Computed values

| crystal | space group | theory | energy above hull (E_hull) [meV atom⁻¹] | cohesion energy [eV/atom] | total DOS at the Fermi energy [per eV per atom] | γ_bare [mJ/(mol K²)] | density [g cm⁻³] |
|---|---|---|---|---|---|---|---|
| monoclinic Sc₄N₃F₂ | C2/m | r²SCAN | 78 | 6.23 | 0.21 | 4.50 | 3.81 |